Computed values

trigonal Lu$_{2}$BaO$_{3}$ (P$\bar{3}$m1) | DFT-r2SCAN | lowest optical-branch frequency at the BZ center (negative for an imaginary mode) 69.68 cm⁻¹
monoclinic RhNa$_{2}$H$_{2}$F$_{8}$ (C2/m) | DFT-r2SCAN | ΔE$_{hull}$ 0.0 meV atom⁻¹ | E$_{coh}$ per atom 3.66 eV/atom | density 3.45 g cm⁻³
triclinic W$_{2}$CuDyO$_{8}$ (P$\bar{1}$), CB electrons | r2SCAN with spin–orbit coupling (remark: The undoped crystal's own electrons and holes change the coefficient by 10 μV/K or more up to 10¹⁸ per cm³ at 900 K, and the second set's often at heavier doping and lower temperature too. Those values hang on the gap, and on giving electrons and holes the same relaxation time. r2SCAN usually makes a gap too narrow. In the DFT code and without spin-orbit coupling, HSE06 gives these bands a gap of 2.37 eV) | Seebeck coefficient at 600 K and a carrier concentration of 1e+18 cm⁻³ -707 uV/K | Seebeck coefficient at 600 K and a carrier concentration of 1e+19 cm⁻³ -509 uV/K | Seebeck coefficient at 600 K and a carrier concentration of 1e+20 cm⁻³ -312 uV/K | Seebeck coefficient at 600 K and a carrier concentration of 1e+21 cm⁻³ -128 uV/K
TiSi on c-BN(001) | DFT-r2SCAN | interface energy 3.16 J m-2